When Ti₆GaAs₂ [P6̄2m, #189] is calculated with r²SCAN, the mean Bader charge (Ti) is 1.00 e, the mean Bader charge (Ga) is -2.09 e and the mean Bader charge (As) is -1.96 e.
When LiAlP2S6 [C2/c] is calculated with r2SCAN+rVV10, the mean Bader charge (Li) is 0.90 e, the mean Bader charge (Al) is 2.35 e, the mean Bader charge (P) is 1.27 e and the mean Bader charge (S) is -0.97 e.
When Sc₈Mo [I4/mmm, #139] is calculated with r²SCAN, the mean Bader charge (Sc) is 0.53 e and the mean Bader charge (Mo) is -3.76 e.
We ran r²SCAN on Ca3RhO6 [R-3] and found that its mean Bader charge (Ca) is 1.59 e, its mean Bader charge (Rh) is 2.02 e and its mean Bader charge (O) is -1.13 e.
When NbV5Ga2 [Pbam] is calculated with r²SCAN, the mean Bader charge (Nb) is 0.10 e, the mean Bader charge (V) is 0.39 e and the mean Bader charge (Ga) is -1.02 e.
We ran r²SCAN on HfRhAl2 [Cmcm] and found that its mean Bader charge (Hf) is 1.53 e, its mean Bader charge (Rh) is -3.72 e and its mean Bader charge (Al) is 1.10 e.
We ran r²SCAN on La3Fe2Pd2Ge4 [Immm] and found that its mean Bader charge (La) is 1.58 e, its mean Bader charge (Fe) is 0.15 e, its mean Bader charge (Pd) is -0.90 e and its mean Bader charge (Ge) is -0.80 e.
We ran r2SCAN+U on Ca₂MnTiO₆ [I4/m, #87] and found that its mean Bader charge (Ca) is 1.62 e, its mean Bader charge (Mn) is 2.04 e, its mean Bader charge (Ti) is 2.37 e and its mean Bader charge (O) is -1.27 e.